DFT results

Mg3Ti2Al18 (space group Fd-3m); r²SCAN; N_3d(EF) of Ti in states/(eV·Ti atom): 0.72; N_3p(EF) of Al in states/(eV·Al atom): 0.21
trigonal ordered Zr₀.₇₅Ti₀.₂₅Mn₂ (space group P3m1, No. 156); r²SCAN; N_4d(EF) of Zr in states/(eV·Zr atom): 0.48; N_3d(EF) of Ti in states/(eV·Ti atom): 0.63; N_3d(EF) of Mn in states/(eV·Mn atom): 0.33